HfPtSi (Pnma), free carriers (electrons) by r²SCAN + SOC (remark: The undoped crystal's own electrons and holes change the coefficient by 10 μV/K or more up to 10²⁰ per cm³ at 300 K, up to 10²⁰ at 600 K and up to 10²¹ at 900 K, and the second set's often at heavier doping and lower temperature too. Those values hang on the overlap, and on giving electrons and holes the same relaxation time. HSE06 gives these bands no gap) => absolute Seebeck coefficient S(T = 600 K) at doping level N = 1e+18 cm⁻³ -8 uV/K, absolute Seebeck coefficient S(T = 600 K) at doping level N = 1e+19 cm⁻³ -10 uV/K, absolute Seebeck coefficient S(T = 600 K) at doping level N = 1e+20 cm⁻³ -26 uV/K, absolute Seebeck coefficient S(T = 600 K) at doping level N = 1e+21 cm⁻³ -55 uV/K
TiTaTe₄ (P2/m) by r²SCAN+rVV10 => plasma frequency 3.43 eV, rms Fermi velocity ⟨v_F²⟩^(1/2) 4.89 ×10⁵ m/s, ρ·λ 21.3 ×10⁻¹⁶ Ω m², ħω_p,min 1.00 eV, Drude plasma energy (maximum over directions) 4.25 eV, ρ_0λ along the best axis 14.4 ×10⁻¹⁶ Ω m²
Ca₂Zn₁₇ (R3̄m) by r²SCAN => Bader partial charge averaged over Ca sites 1.35 e, Bader partial charge averaged over Zn sites -0.16 e
RbKZnTe (F4̄3m) by PBEsol => lattice parameter a 8.304 Å, ρ 3.683 g/cc, avg. NN distance r_NN 3.596 Å
CoPt₃ (Pmm2) by r²SCAN => C_abs/V of a small sphere in water (400–700 nm) 13 μm²/μm³, C_abs/V of a small sphere in water (700–1350 nm) 3.0 μm²/μm³
beta-Mn-type Mo₃Re₂C by r²SCAN => V/N 13.7 Å^3/atom
tetragonal MnCuAs by r²SCAN => modulus of elasticity in shear 35.7 GPa, E-modulus 94.0 GPa, lateral contraction ratio ν 0.32, ρ 7.09 g/cc, bulk modulus of elasticity 82.1 GPa, universal anisotropy index (5G_V/G_R + K_V/K_R − 6) 0.72
Cs₄InBr₅ (I4) by r²SCAN+rVV10 => average volume of cesium atoms by Bader partitioning 40.6 Å3, average volume of indium atoms by Bader partitioning 36.6 Å3, average volume of bromine atoms by Bader partitioning 45.9 Å3